rhombohedral BiAlO$_{3}$ was studied in DFT (r2SCAN), where its band edge's slope at 300 K (conduction edge at a fixed lattice) equals -0.17 meV/K, its band edge's zero point shift (conduction edge at a fixed lattice) equals -142 meV and its band edge's shift at 300 K (conduction edge at a fixed lattice) equals -166 meV.